First-principles data

EuCdGeSe₄ (space group Ama2) / PBE0 / unit cell volume (Z = 4): 786.2 Å³
TaTcP (space group Pnma) / DFT (r2SCAN) / unit cell volume: 172.0 Å³ / number of atoms in the cell: 12
GaYO₃ (space group R3̄c) / DFT-PBE / cell volume (hexagonal axes, Z = 6): 340.9 Å³ / volume per atom: 11.36 Å³
Sn4O3Se3Te2 (space group Pm) / rev-vdW-DF2 / volume of the conventional unit cell (Z = 1): 288.1 Å³ / volume per atom: 24.01 Å³
Ga₄AlN₂AsP₂ (space group Pm) / SevenNet-l3i5 (machine-learned potential) / volume of the unit cell: 349.9 Å³ / number of formula units Z: 2 / volume per atom: 17.49 Å³
LiTi(HF₂)F₄ (space group C2/c) / HSEsol / cell volume: 538.2 Å³ / number of atoms in the cell: 36
Tm₄IrHg₃ (space group P4/mmm) / DFT (r2SCAN) / volume of the conventional unit cell: 182.2 Å³ / number of formula units Z: 1
Rb₃NiO₂(CO₃) (space group P1̄) / r2SCAN+U / unit cell volume (20 atoms): 374.4 Å³
BaCaSbBr (space group R3̄m) / DFT (LDA) / cell volume V (hexagonal axes, 24 atoms): 849.1 Å³
YNiGe (space group P6₃/mmc) / DFT-PBEsol / unit cell volume (6 atoms): 106.0 Å³
La₃AgSiS₇ (space group P6₃) / DFT (r2SCAN) / unit cell volume: 555.1 Å³ / number of atoms in the cell: 24 / volume per atom: 23.13 Å³
GaTaO₄ (space group Pnc2) / DFT (r2SCAN) / volume of the unit cell: 127.6 Å³ / number of formula units Z: 2 / volume per atom: 10.63 Å³